First-principles data

Q: What does MACE-MPA-0 (machine-learned potential) give for rhombohedral YLuScAlO₆ (R3, #146)?
A: The unit cell volume (hexagonal axes) is 367.0 Å³, the number of atoms in the cell is 30 and the volume per atom is 12.23 Å³.

Q: What does HSE06 give for tetragonal IrCuGa₄ (P4/mmm, #123)?
A: The unit cell volume is 99.91 Å³, the number of formula units Z is 1 and the volume per atom is 16.65 Å³.

Task: estimate the r²SCAN result for orthorhombic LiSbS₂ (Pna2₁, #33).
Answer: unit cell volume 350.2 Å³ and number of formula units Z 4

Q: What does r²SCAN give for ScNaSe2 (R3m)?
A: The unit cell volume (hexagonal axes) is 306.8 Å³, the number of atoms in the cell is 12 and the volume per atom is 25.57 Å³.

Task: estimate the PBE result for orthorhombic barium zinc fluoride (Cmc2₁, #36).
Answer: unit cell volume 375.5 Å³, number of formula units Z 4 and volume per atom 15.65 Å³

Q: What does GFN1-xTB (tight binding) give for rhombohedral TiSi₄C₅ (R3m, #160)?
A: The unit cell volume (hexagonal axes) is 338.7 Å³ and the number of formula units Z is 3.

Task: estimate the optB88-vdW result for tetragonal RhIn₂ (I4/mcm, #140).
Answer: unit cell volume 249.5 Å³ and number of atoms in the cell 12

Q: What does r²SCAN give for monoclinic Bi₂MnScO₆ (C2/c, #15)?
A: The unit cell volume (Z = 4) is 520.8 Å³ and the volume per atom is 13.02 Å³.

Q: What does HSE06 give for orthorhombic RbKMgSnTe₄ (I222, #23)?
A: The unit cell volume is 579.5 Å³, the number of formula units Z is 2 and the volume per atom is 36.22 Å³.

Task: estimate the r2SCAN+U result for tetragonal Mn₂SnO₆ (P4₂/mnm, #136).
Answer: unit cell volume 183.4 Å³, number of formula units Z 2 and volume per atom 10.19 Å³

Task: estimate the PBEsol result for tetragonal Sr₂CaBN₃ (P4/mmm, #123).
Answer: unit cell volume 112.9 Å³ and number of formula units Z 1

Task: estimate the PBEsol result for tetragonal Sc₅AuCu₄ (P4/mmm, #123).
Answer: unit cell volume 170.2 Å³ and number of atoms in the cell 10

Q: What does PBEsol give for TiZr2Cu (P4mm)?
A: The unit cell volume (Z = 1) is 72.19 Å³.

Task: estimate the PET-MAD-S 1.6 (machine-learned potential) result for c-titanium disulfide.
Answer: unit cell volume (48 atoms) 941.2 Å³ and volume per atom 19.61 Å³

Q: What does r2SCAN+rVV10 give for cubic cesium bismuthide (Fm3̄m, #225)?
A: The unit cell volume is 783.4 Å³ and the number of atoms in the cell is 16.

Task: estimate the HSE06 result for CaAg6Sn2 (P4/mmm).
Answer: unit cell volume (9 atoms) 196.3 Å³